Computed values

DFT (r2SCAN) gives hexagonal LiBeAs (P6_3/mmc) a cell volume (6 atoms) of 93.88 Å³ and a volume per atom of 15.65 Å³. DFT (r2SCAN) predicts that Ho2Fe2Si2C (C2/m) has a unit cell volume of 215.0 Å³ and a number of atoms in the cell of 14. DFT (r2SCAN) gives monoclinic Zr2RhAs (P2_1/m) a conventional cell volume of 150.8 Å³, a number of atoms in the cell of 8 and a volume per atom of 18.85 Å³. r2SCAN+rVV10 gives tetragonal K2BaSnTe4 (I-42m) a conventional cell volume (Z = 2) of 588.6 Å³. PET-OMAD-S (machine-learned potential) predicts that triclinic ordered Sc0.125Ga0.125Al0.75N (P1) has a unit cell volume (16 atoms) of 176.3 Å³. r2SCAN+D4 gives rhombohedral Bi4SeS2 (R-3m) a unit cell volume (hexagonal axes) of 618.0 Å³ and a number of atoms in the cell of 21. DFT (PBE) predicts that Ag (Fm-3m) has a volume of the conventional unit cell (4 atoms) of 71.48 Å³. r2SCAN+rVV10 predicts that orthorhombic AgInTe2 (Pmc2_1) has a cell volume of 267.3 Å³ and a number of atoms in the cell of 8.